DFT results

We ran PBEsol on DyPo [R-3m, rhombohedral] and found that its volume of the conventional unit cell (hexagonal axes, 6 atoms) is 192.0 Å³ and its volume per atom is 32.00 Å³.